- Ba5PbS6 (space group C2/m): r2SCAN+rVV10 EFG tensor eigenvalue V_zz for Pb 0.147 ×10²¹ V/m², EFG asymmetry parameter η at the Pb site 0.70
- Mn2PdS4 (space group Fd-3m): r²SCAN magnetic moment 0.87 μB per atom
- V2MoO8 (space group Cmm2): r2SCAN + spin-orbit coupling (remark: The undoped crystal's own electrons and holes change the coefficient by 10 μV/K or more up to 10¹⁸ per cm³ at 900 K, and the second set's often at heavier doping and lower temperature too. Those values hang on the gap, and on giving electrons and holes the same relaxation time. r2SCAN usually makes a gap too narrow. HSE06 gives these bands a gap of 2.12 eV) undoped electrical conductivity over relaxation time at 600 K 0.00014 ×10¹⁸ per Ω m s, undoped electrical conductivity over relaxation time at 900 K 0.0098 ×10¹⁸ per Ω m s
- MgNi2 (space group Fd-3m): r²SCAN G-modulus 71.5 GPa, E 183 GPa, Poisson's ratio σ 0.28, density 6.14 g/cm³, incompressibility K 139 GPa, universal elastic anisotropy (A_U) 0.18